Crystal, Symmetry, Theory, Result
Pd₃Ra₂, "Immm, No. 71", r2SCAN+rVV10, density 9.74 g cm⁻³; crystal binding energy relative to isolated atoms 3.81 eV per atom; electronic DOS g(EF) 0.253 per eV per atom
BBaFeO₄, "P6₃, No. 173", r2SCAN+U, density 4.74 g cm⁻³